{"compound": "C12H16O2", "space_group": "P2_1/c, monoclinic", "method": "r2SCAN+rVV10", "CBM effective mass [m_0]": 6.80}
{"compound": "ZnZrO3", "space_group": "Pnma", "method": "DFT (PBEsol)", "CBM effective mass [m_0]": 0.42}
{"compound": "double perovskite Sr2InTaO6", "method": "r2SCAN meta-GGA", "CBM effective mass [m_0]": 0.80}
{"compound": "NaMgPSO3·9H2O", "space_group": "P21", "method": "r2SCAN+rVV10", "CBM effective mass [m_0]": 0.49}